With DFT (r2SCAN), we obtain for hexagonal V4AlC2Sb (P-6m2) a bulk modulus of 163 GPa. With r2SCAN+rVV10, we obtain for monoclinic C5H3NO5 (C2/c) an average Bader volume per C atom of 8.8 Å3, an average Bader volume per H atom of 4.2 Å3, an average Bader volume per O atom of 15.9 Å3 and an average Bader volume per N atom of 6.8 Å3. Calculations on a Pt(001)/La-terminated X1 oxyorthosilicate-structured La2SiO5(010) stack with r2SCAN+rVV10 with HSE06 band edges yield an electron barrier height of 3.43 eV. With DFT (r2SCAN), we obtain for Cs2RbNpF8 (I-4m2) a me* (DOS) of 20 m₀, a conduction-band effective DOS at 300 K of 2.3e+21 per cm³, a ΔE to next CB (same spin) of 0.34 eV, an energy distance to the bottom of the conduction band of opposite spin of 1.32 eV, a valence band DOS mass of 24 m₀ and an effective density of states in the valence band at 300 K of 3e+21 per cm³. Calculations on tetragonal ZrMnIr2 (P4/mmm) with DFT (r2SCAN) yield a R(450 nm) of 58 %, a R(550 nm) of 54 %, a R(633 nm) of 52 % and a R(650 nm) of 52 %. With r2SCAN shifted to the HSE06 gap, we obtain for NaGdSiS4 (P21) a zero-frequency electronic refractive index of 2.18, a high-frequency dielectric constant of 4.74, a RI at 589 nm of 2.26, a Δn(λ → ∞) of 0.084, a Δn at 589 nm of 0.100 and a V-number of 21. Calculations on tetragonal Ag2Sn2Bi (P4/mbm) with DFT (r2SCAN) yield a bulk modulus of 63 GPa. Calculations on non-crystalline Al-Zr-O (cation ratio Al:Zr = 59:41) with r2SCAN+rVV10 (remark: a learned potential made the glass; this method failed its lab check; its conductivities tend to be low) yield a kAF (T = 600 K) of 1.40 W/(m K). Calculations on monoclinic MoF5 (molybdenum(V) fluoride) (C2/c) with r2SCAN+U+rVV10 yield a me* (DOS) of 5.3 m₀, a conduction-band effective DOS at 300 K of 3.1e+20 per cm³, a ΔE to next CB (same spin) of 0.33 eV, an energy distance to the bottom of the conduction band of opposite spin of 0.53 eV, an effective mass of holes of 12 m₀ and a valence band DOS mass of 12 m₀. Calculations on orthorhombic Zr3Fe (Pnma) with DFT (r2SCAN) yield a net magnetization of 0.00 Bohr magnetons per atom. With DFT (r2SCAN), we obtain for tetragonal ZrCrPt14 (P4/mmm) a minimum Pt–Pt interatomic distance of 2.76 angstrom, a shortest Cr–Pt bond length of 2.77 angstrom and a shortest Zr–Pt bond length of 2.78 angstrom. With DFT (r2SCAN), we obtain for rhombohedral Sr3Ca3GeS8 (R-3m) (remark: doubtful) a low-frequency dielectric constant of 11.7. Calculations on orthorhombic TlAlCl4 (thallium(I) tetrachloroaluminate) (Pnma) with r2SCAN shifted to the HSE06 gap+SOC yield a refractive index for 589 nm light polarised parallel to the a-axis of 1.84, a refractive index nb at 589 nm of 1.80 and a refractive index along the c axis at 589 nm of 1.80. Calculations on tetragonal ScHf2Ga2 (P4/mbm) with DFT (r2SCAN) yield a modulus of rigidity of 73.6 GPa, an elastic modulus (E) of 182 GPa, a transverse contraction ratio of 0.24, a density of 9.26 g/cc, a K of 115 GPa and an elastic anisotropy index Aᵁ of 0.69. Calculations on orthorhombic La2CoRhGe4 (Amm2) with DFT (r2SCAN) yield a g(EF) of 0.42 per eV per atom. With rVV10, we obtain for rhombohedral In3GaSe2S2 (R3m) (+2% biaxial strain in the (0001) plane, other dimensions held) (remark: doubtful: the gap is so narrow that the bands may be crossed or inverted) a calculated minimum direct band gap of 0.198 eV. With HSE06+SOC, we obtain for electrons in cubic Ba2ZnUO6 (Fm-3m) (remark: The electrons are so heavy that they may hop rather than move in bands, which the calculation assumes) a thermoelectric power (TEP) at 300 K with doping of 1e+18 per cubic centimetre of -814 μV K⁻¹, a thermoelectric power (TEP) at 300 K with doping of 1e+19 per cubic centimetre of -616 μV K⁻¹, a thermoelectric power (TEP) at 300 K with doping of 1e+20 per cubic centimetre of -417 μV K⁻¹ and a thermoelectric power (TEP) at 300 K with doping of 1e+21 per cubic centimetre of -213 μV K⁻¹. With DFT (r2SCAN), we obtain for tetragonal Zr2IrPt3Si4 (P-4m2) a C_abs/V of a small sphere in water (400–700 nm) of 10 μm²/μm³ and a C_abs/V of a small sphere in water (700–1350 nm) of 3.2 μm²/μm³. Calculations on tetragonal RhPd4Al5 (P4/mmm) with DFT (r2SCAN) yield a bulk modulus of 179 GPa. Calculations on Sr4GeSeI2 (P2/m) (on the lattice of Sr4GeTeI2) with DFT (PBEsol) (remark: without LO-TO splitting) yield a highest Γ-point phonon frequency of 161 cm^-1. With DFT (r2SCAN), we obtain for a neutral O vacancy in Zn2Sc2O5 (R3m) (site 3a at 0 0 0.48, O-rich) an energy of formation with atoms fixed at their unrelaxed positions of 5.22 eV and a change in net magnetisation of 0.0 μB. Calculations on monoclinic InTi2Cl8 (C2/m) with r2SCAN+U+rVV10 yield a hull distance of 181 meV atom⁻¹ and a density of 2.48 g/cc. With a learned potential, on a structure that it relaxed and DFT didn't, we obtain for hexagonal AlTi4N3 (P63/mmc) (partner: Ni(111)) a ML force field W_adh for the interface with Ni(111) (MLFF-optimised structure, not re-optimised by DFT) of 1.58 J/m², a ratio of work of adhesion to work of cohesion for the interface with Ni(111) (relaxed and evaluated with a machine-learning interatomic potential, without DFT relaxation) of 0.33 and a γ_int with Ni(111) (MLIP energy and relaxation, not DFT-relaxed) of 3.01 J/m². With DFT (r2SCAN), we obtain for tetragonal CsAgF3 (I4/mcm) a formation energy of -2.08 eV atom⁻¹.